Simulation summary

compound & space group & method & result \\
\hline
rhombohedral Zr2Al4C5 & R-3m, #166 & DFT (r2SCAN) & formation energy relative to the convex hull 29 meV atom⁻¹; E_coh per atom 6.31 eV atom⁻¹; density of states at the Fermi level 0.17 per eV per atom; unenhanced Sommerfeld coefficient γ 4.5 mJ/(mol K²); density ρ 4.40 g/cm3 \\
monoclinic Cs5Eu2F13 & C2/m, #12 & DFT (r2SCAN) & formation energy relative to the convex hull 10 meV atom⁻¹; E_coh per atom 4.06 eV atom⁻¹; density of states at the Fermi level 0.49 per eV per atom; unenhanced Sommerfeld coefficient γ 23.2 mJ/(mol K²); density ρ 4.40 g/cm3 \\
orthorhombic Rb2Mn3S4 & Ibam, #72 & r²SCAN+rVV10 & heat capacity at 50 K and constant volume 73.8 J/(mol K); heat capacity at 100 K and constant volume 136.8 J/(mol K); heat capacity at 200 K and constant volume 191.7 J/(mol K); heat capacity at 298 K and constant volume 207.9 J/(mol K); heat capacity at 600 K and constant volume 220.5 J/(mol K); heat capacity at 1000 K and constant volume 223.2 J/(mol K) \\
Er2Fe2Si2C & C2/m & DFT (r2SCAN) & formation energy relative to the convex hull 0.0 meV atom⁻¹; density of states at the Fermi level 0.34 per eV per atom; unenhanced Sommerfeld coefficient γ 5.60 mJ/(mol K²); density ρ 8.04 g/cm3; net magnetic moment excluding 4f moments 0.00 μB per formula unit \\